Calculated properties

- Cu2AlBS4 [C2, #5]: hybrid DFT (HSE06) unit cell volume (Z = 2) 261.5 Å³
- Rb2CdF2I2 [I4/mmm, #139]: WC conventional cell volume (14 atoms) 389.9 Å³